{"formula": "BaSr3Sb3", "sg": "#198", "xc": "r²SCAN+rVV10", "first-neighbor distance r(Sr–Sb) [angstrom]": 3.34, "first-neighbor distance r(Ba–Sb) [angstrom]": 3.42}